r2SCAN gives Mn$_2$Ir$_4$AlSb in P4/mmm, No. 123 a volume of the unit cell (8 atoms) of 116.9 Å³.
r2SCAN predicts that Ba$_2$HfReN$_5$ in C2/m, No. 12 has a volume of the unit cell (36 atoms) of 630.0 Å³.
r2SCAN+U predicts that Cu$_2$O(SO$_4$) in Pnnm, No. 58 has a volume of the unit cell of 411.8 Å³, a number of formula units Z of 4 and a volume per atom of 12.87 Å³.
SevenNet-0 (machine-learned potential) gives NbMo$_3$CN in Imm2, No. 44 a volume of the unit cell of 154.7 Å³, a number of formula units Z of 2 and a volume per atom of 12.89 Å³.
PBEsol predicts that half-Heusler HfNiSi has a volume of the unit cell of 187.2 Å³ and a number of formula units Z of 4.
WC predicts that Zr$_2$SnGeO$_8$ in Cmm2, No. 35 has a volume of the unit cell of 287.2 Å³ and a number of formula units Z of 2.
r2SCAN predicts that L21 Co$_2$FeGa has a volume of the unit cell (16 atoms) of 182.4 Å³.
r2SCAN predicts that Ru4GeSi3 in R3 has a volume of the unit cell (hexagonal axes) of 321.0 Å³ and a number of atoms in the cell of 24.
MACE-MPA-0 (machine-learned potential) gives YScIr in P$\bar{6}$2m, No. 189 a volume of the unit cell of 197.9 Å³, a number of atoms in the cell of 9 and a volume per atom of 21.99 Å³.
PBE gives YP in Fm$\bar{3}$m, No. 225 a volume of the unit cell of 181.8 Å³ and a number of atoms in the cell of 8.
rev-vdW-DF2 predicts that BiIn$_2$ScTe$_6$ in Cm, No. 8 has a volume of the unit cell (20 atoms) of 642.3 Å³.
r2SCAN+D4 gives WSb$_2$O$_6$ in P$\bar{3}$, No. 147 a volume of the unit cell of 153.9 Å³ and a number of atoms in the cell of 9.
SevenNet-l3i5 (machine-learned potential) gives Mg2Pt in P6222 a volume of the unit cell (Z = 6) of 344.4 Å³.
PBEsol gives defect chalcopyrite HgGa2Se4 in I-4 a volume of the unit cell (14 atoms) of 356.6 Å³ and a volume per atom of 25.47 Å³.
PET-OMAD-S (machine-learned potential) gives K$_2$MgZnF$_6$ in Fm$\bar{3}$m, No. 225 a volume of the unit cell of 520.9 Å³ and a number of formula units Z of 4.
r2SCAN predicts that SrAlSnH in P3m1, No. 156 has a volume of the unit cell of 89.64 Å³ and a number of atoms in the cell of 4.
PBEsol gives Zn$_4$Se$_3$S in Cm, No. 8 a volume of the unit cell of 345.7 Å³ and a number of formula units Z of 2.
r2SCAN gives ordered Mg$_{0.5}$Zn$_{0.5}$O in P4/mmm, No. 123 a volume of the unit cell of 38.13 Å³ and a number of atoms in the cell of 4.
r2SCAN predicts that Ti5Co3 in P4/mmm has a volume of the unit cell (Z = 1) of 113.5 Å³.
r2SCAN+U predicts that LiV(PO4)F in P-1 has a volume of the unit cell of 174.6 Å³ and a number of formula units Z of 2.
HSE06 predicts that Cs$_2$CaZn$_2$Se$_4$ in C2/m, No. 12 has a volume of the unit cell of 545.2 Å³, a number of formula units Z of 2 and a volume per atom of 30.29 Å³.
HSE06 gives BaBi$_2$ in Cmcm, No. 63 a volume of the unit cell of 446.8 Å³ and a number of formula units Z of 4.
r2SCAN+U predicts that Ba$_4$Co$_2$Ga$_2$O$_{11}$ in R$\bar{3}$m, No. 166 has a volume of the unit cell (hexagonal axes, 57 atoms) of 809.4 Å³.
r2SCAN+rVV10 gives TiNbTe in P4/nmm a volume of the unit cell (6 atoms) of 128.2 Å³ and a volume per atom of 21.37 Å³.
PBE predicts that SnSb in P4/mmm, No. 123 has a volume of the unit cell (2 atoms) of 58.91 Å³.
PBEsol gives AgSn$_3$P$_4$ in Pm$\bar{3}$m, No. 221 a volume of the unit cell (Z = 1) of 158.6 Å³ and a volume per atom of 19.83 Å³.
PBEsol predicts that Ru$_3$Rh in Pm$\bar{3}$m, No. 221 has a volume of the unit cell of 53.55 Å³ and a number of atoms in the cell of 4.
r2SCAN+rVV10 gives Y$_5$Co$_2$Te$_2$ in Cmcm, No. 63 a volume of the unit cell (36 atoms) of 895.7 Å³.
r2SCAN+rVV10 predicts that ThOs in P6$_3$/mmc, No. 194 has a volume of the unit cell (4 atoms) of 95.16 Å³.
r2SCAN predicts that Cs$_2$NbOF$_5$ in I4mm, No. 107 has a volume of the unit cell of 389.5 Å³ and a number of formula units Z of 2.
PBEsol predicts that SrTiIrIn in F$\bar{4}$3m, No. 216 has a volume of the unit cell of 306.1 Å³, a number of atoms in the cell of 16 and a volume per atom of 19.13 Å³.
PBEsol predicts that GdCo$_2$Ni$_3$ in Cmmm, No. 65 (remark: not the ground state) has a volume of the unit cell (Z = 2) of 158.0 Å³.